ScNbCo₂Sb₂ (No. 31)
functional: r2SCAN
low-frequency dielectric constant: 27.4

Y₂Pd₂O₅ (No. 84)
functional: HSE06
calculated direct gap Eg^dir: 3.16 eV
calculated band-gap energy (incl. SOC): 2.98 eV

Sc₂Rh₆B(111) slab (No. 225), 13.7 Å thick
functional: HSEsol
calculated E_gap: 0.00 eV

Mg₃₀MnNbO₃₂ (No. 123)
functional: r²SCAN+U
total magnetic moment per atom: 0.03 μB/atom

TiMo₂Cr (No. 216)
functional: r2SCAN
density of states at the Fermi level: 0.80 per eV per atom

Ba₃ScIr₂O₉ (No. 164)
functional: r2SCAN
Pugh's ratio B/G: 1.96
longitudinal sound velocity: 5.95 km s⁻¹
transverse sound velocity: 3.28 km s⁻¹
average sound velocity: 3.66 km s⁻¹
θ_Debye: 459 K
minimum lattice thermal conductivity: 1.2 W/m·K

PrYbS3 (Cmcm), at 300 K
functional: r2SCAN
percentage ratio of third-order to harmonic forces under classical thermal sampling: 18
percentage share of four-phonon interactions in the scattering of heat-conducting phonons: 8
percentage of lattice thermal conductivity from wave-like tunnelling: 3

SrTe₃O₈ (No. 84), electron carriers
functional: r²SCAN with spin–orbit coupling
thermoelectric power at 900 K and a carrier density of 1e+18 cm⁻³: -699 μV/K
thermoelectric power at 900 K and a carrier density of 1e+19 cm⁻³: -501 μV/K
thermoelectric power at 900 K and a carrier density of 1e+20 cm⁻³: -306 μV/K
thermoelectric power at 900 K and a carrier density of 1e+21 cm⁻³: -131 μV/K

CdMoTeO₆ (cadmium telluromolybdate) (No. 113), electron carriers
functional: HSE06 with spin–orbit coupling
maximum S²σ/τ at 300 K: 26 ×10¹⁰ W/(m K² s)
maximum S²σ/τ at 600 K: 48 ×10¹⁰ W/(m K² s)
maximum S²σ/τ at 900 K: 60 ×10¹⁰ W/(m K² s)

VNiB₃ (No. 63)
functional: r2SCAN
remark: the magnetic order is undecided
maximum atomic magnetic moment μ_max: 0.17 Bohr magnetons
net magnetization: 0.00 T
absolute DOS spin polarization at EF: 0.00 %
energy gain of the FM state over the most stable alternative spin configuration: -1 meV per magnetic atom

Li₂SeO₄·H₂O (No. 4)
functional: r2SCAN
single-crystal elastic constant C44: 26.4 GPa
single-crystal elastic constant C55: 15.2 GPa
single-crystal elastic constant C66: 14.5 GPa
single-crystal elastic constant C15: -2.7 GPa
single-crystal elastic constant C25: 1.6 GPa
single-crystal elastic constant C35: 1.7 GPa

Zn₂GeO₄ (zinc germanate) (No. 91), p-type carriers
functional: r²SCAN with spin–orbit coupling
thermoelectric power at 600 K and a carrier density of 1e+18 cm⁻³: 803 μV/K
thermoelectric power at 600 K and a carrier density of 1e+19 cm⁻³: 604 μV/K
thermoelectric power at 600 K and a carrier density of 1e+20 cm⁻³: 406 μV/K
thermoelectric power at 600 K and a carrier density of 1e+21 cm⁻³: 210 μV/K

CsCaICl₂ (No. 123)
functional: r²SCAN+rVV10
m*_DOS (electrons): 1.4 m0
effective conduction band density of states (300 K): 4e+19 cm^-3
energy separation to the next conduction band: 0.00 eV
effective mass of holes: 1.7 m0
hole DOS mass mdh: 2.8 m0
valence-band effective DOS at 300 K: 1.2e+20 cm^-3

La2RhGe3 (Pmm2)
functional: r2SCAN
plasma energy: 2.55 eV
square root of the mean-square Fermi velocity: 3.83 ×10⁵ m/s
product of resistivity and mean free path: 30.5 ×10⁻¹⁶ Ω m²
lowest plasma frequency ωp: 1.95 eV
maximum Drude plasma frequency: 2.89 eV
product of resistivity and electron mean free path along the most favourable axis: 24.5 ×10⁻¹⁶ Ω m²

ScHfNb₂C₄ (No. 160)
functional: r2SCAN
unscreened intraband plasma energy: 3.89 eV
smallest principal Drude plasma energy ħω_p: 3.78 eV
energy of the lowest-lying plasmon: 21.84 eV
fraction of incident sunlight absorbed by an opaque specimen: 51 %
VLT (10 nm film): 31 %
hyperbolic window width: 0.00 eV

ScZr₈ (No. 139)
functional: r2SCAN
number of interstitial electrons per formula unit: 0.03

Ba₂ZnP₂ (No. 72)
functional: r²SCAN+rVV10
Pugh's ratio B/G: 2.04
longitudinal sound velocity: 4.04 km s⁻¹
transverse sound velocity: 2.20 km s⁻¹
average sound velocity: 2.45 km s⁻¹
θ_Debye: 240 K
minimum lattice thermal conductivity: 0.51 W/m·K

Sr₂Zn₃Al (No. 69)
functional: r2SCAN
volume-normalised absorption cross-section of a small spherical particle in water over 400–700 nm: 40 μm²/μm³
volume-normalised absorption cross-section of a small spherical particle in water over 700–1350 nm: 4.4 μm²/μm³

ZrVFe (No. 38)
functional: r2SCAN
density of states at the Fermi level: 0.64 per eV per atom

Lu₄Sn₃PbO₁₄ (No. 166)
functional: MACE-MPA-0 (machine-learned potential)
softest optical mode frequency at q = 0 (negative if unstable): 38.99 cm⁻¹

Zr6In3CAs2 (Cm)
functional: LDA
heat of formation: -0.72 eV/atom

LuCuCdZnTe4 (R3m)
functional: r²SCAN+rVV10
total magnetic moment per atom: 0.00 μB/atom

SiAsS (No. 2), p-type carriers
functional: HSE06 with spin–orbit coupling
maximum S²σ/τ at 300 K: 6.1 ×10¹⁰ W/(m K² s)
maximum S²σ/τ at 600 K: 16 ×10¹⁰ W/(m K² s)
maximum S²σ/τ at 900 K: 28 ×10¹⁰ W/(m K² s)

Ca₃Zn₄Sn₄ (No. 71)
functional: r2SCAN
bulk resistivity times mean free path along the axis where the product is largest: 89.5 ×10⁻¹⁶ Ω m²